DFT results

DFT-r2SCAN run on ZrNb5 (Cmmm) finished: L* (CIELAB colour) = 78, CIELAB a* = 3, b* coordinate in CIELAB colour space = 0.00, chroma (C*ab) = 3
DFT-r2SCAN run on MoNi4Pt3 (I4/mmm, #139) finished: DOS at the Fermi level (SOC included) = 0.97 per eV per atom
DFT-r2SCAN run on Ti2Ta2Nb2C3 (C2/m, #12), [100] axis strained uniaxially by -0.75% finished: average volume per atom = 13.7 Å³ per atom
DFT-r2SCAN run on Sr2Al2SiO7 (Cmm2) finished: bulk modulus K = 103 GPa
DFT-r2SCAN run on Y3ScS4 (Cmmm) finished: interband part of Im ε(ω) at a photon energy of 0.5 eV = 9.1, interband part of Im ε(ω) at a photon energy of 0.75 eV = 3.4, interband part of Im ε(ω) at a photon energy of 1 eV = 2.3, interband part of Im ε(ω) at a photon energy of 1.25 eV = 2.0, interband part of Im ε(ω) at a photon energy of 1.5 eV = 1.7, interband part of Im ε(ω) at a photon energy of 2 eV = 1.3
DFT-r2SCAN run on apatite-type Pb5(PO4)3Br finished: dω_max/dP = -1.2 cm-1/GPa, Grüneisen parameter of the highest-frequency mode = -0.06, lowest mode Grüneisen constant from 50 cm-1 upwards = -0.6, bulk modulus B = 57 GPa
DFT-HSE06 run on Na2NiZr(P2O7)2 (P1, #1) finished: computed minimum direct band gap = 5.61 eV
DFT-PBEsol run on CaNiSn3 (I4mm) finished: min. optical phonon freq. at Γ (imag. as negative) = 61.90 cm-1, phonon-limited basal-plane resistivity at 300 K = 22.66 μΩ cm, phonon-limited electrical resistivity ρc at 300 K = 28.59 μΩ cm, EPC constant λ = 0.377, conduction-electron mean free path at 300 K = 8.589 nm
r2SCAN+rVV10 run on Y6CrSb2 (P-62m) finished: DOS at EF = 0.52 per eV per atom
r2SCAN+U run on HgZnCoF6 (P-31c, #163) finished: absolute value of eQV_zz/h at the cobalt nucleus = 102 MHz, highest pure quadrupole resonance frequency of cobalt = 21.8 MHz, zz component of the F electric-field-gradient tensor in its principal axis system = -8.00 ×10²¹ V/m², asymmetry parameter η of the F EFG tensor = 0.60
DFT-r2SCAN run on KMnScS3 (Cmcm, #63) finished: mean Bader effective charge QB of K = 0.84 e, mean Bader effective charge QB of Mn = 1.11 e, mean Bader effective charge QB of Sc = 1.86 e, mean Bader effective charge QB of S = -1.27 e
DFT-r2SCAN run on Ag5BS4 (Pmmn, #59) finished: 44 component of the elastic stiffness tensor in Voigt notation = 18.1 GPa, 55 component of the elastic stiffness tensor in Voigt notation = 26.3 GPa, 66 component of the elastic stiffness tensor in Voigt notation = 17.2 GPa
DFT-r2SCAN run on La6HfO12 (R-3) (remark: has imaginary modes) finished: minimum phonon frequency (negative if imaginary) = -66 cm-1
DFT-r2SCAN run on La5CoIn2 (Pbam, #55) finished: total magnetic moment per atom = 0.00 Bohr magnetons per atom
DFT-r2SCAN run on SrMg3Ga2 (C2/m, #12) finished: first-neighbor distance r(Ga–Ga) = 2.44 Å, shortest Mg–Ga distance = 2.73 Å, shortest Sr–Ga distance = 3.41 Å
HSE06+SOC run on Cu3NbTe3S (R3m), holes finished: 600 K Seebeck coefficient when doped to 1e+18 carriers per cubic centimeter = 470 μV K⁻¹, 600 K Seebeck coefficient when doped to 1e+19 carriers per cubic centimeter = 276 μV K⁻¹, 600 K Seebeck coefficient when doped to 1e+20 carriers per cubic centimeter = 114 μV K⁻¹, 600 K Seebeck coefficient when doped to 1e+21 carriers per cubic centimeter = 69 μV K⁻¹
DFT-r2SCAN run on BaAu2GaAl (100) surface (P4/nmm, #129), 4.6-Å-thick slab finished: mean distance to the closest neighbouring atom = 2.710 Å, separation of the film's two opposite outermost atomic planes = 2.759 Å, shortest nearest-neighbor distance = 2.527 Å
DFT-HSE06 run on Pb2EuAl3O8 (Pn-3m, #224) finished: computed band gap = 2.74 eV
DFT-r2SCAN run on Ba3CeIr2O9 (P63/mmc) finished: energy relative to competing phases = -8 meV atom⁻¹
DFT-r2SCAN run on MoZnAl2 (I4/mmm, #139) finished: heat of formation = -0.30 eV/atom
DFT-r2SCAN run on BaCaMg (Imma) (remark: metallic, and in good metals electrons carry most of the heat) finished: electron thermal conductivity ke at 300 K (WF law) = 9.6 W/(m K), B/G = 1.97, longitudinal wave velocity = 3.24 km s⁻¹, transverse wave speed cT = 1.78 km s⁻¹, mean acoustic wave velocity = 1.99 km s⁻¹, Debye temperature (ΘD) = 169 K, lower limit of lattice thermal conductivity = 0.31 W/(m K)
DFT-r2SCAN run on AlTi4N3 MAX phase, titanium 2p core state, reference: titanium, in space group 194 finished: binding energy relative to the Fermi level = 454.48 eV, shift in binding energy = 0.68 eV, initial-state BE shift = 0.60 eV, screening contribution to ΔEB = 0.08 eV
DFT-HSE06 run on Mg4ZrN4 (P-1), interstitial Mg (remark: further charges may be stable) finished: E(2+/+) - E_VBM = 2.02 eV, E_CBM - E(2+/+) = 0.39 eV
DFT-HSE06 run on LiFePb2O6, film, in (010) orientation,, approximately 8 Å thick, indexed in the unit cell of the ordered structure (remark: not the ground state) finished: total magnetic moment per atom = 0.30 Bohr magnetons per atom